We ran hybrid DFT (HSE06) on LaY2In3Se6 (C2/c, #15) and found that its total energy minus that of the C2/m configuration in which 67% of pairs are unlike is -0.467 meV per atom.